r²SCAN run on CuZn4Ga intermetallic (No. 140) finished: EFG Vzz (Cu) = -1.06 ×10²¹ V/m², EFG asymmetry parameter η at the Cu site = 0.00, magnitude of e²qQ/h at the Cu site = 5.65 MHz, highest pure quadrupole resonance frequency of copper = 2.82 MHz, EFG Vzz (Zn) = 2.56 ×10²¹ V/m², EFG asymmetry parameter η at the Zn site = 0.16